Simulation summary

| crystal | space group | method | result |
|---|---|---|---|
| Pb1 S3 Te1 Zn3 | P3m1 | BEEF-vdW | unit cell volume (8 atoms) 211.0 Å³; volume per atom 26.37 Å³ |
| Hf3Re3N | Fd-3m | r²SCAN | cell volume V 1788 Å³; number of atoms in the cell 112 |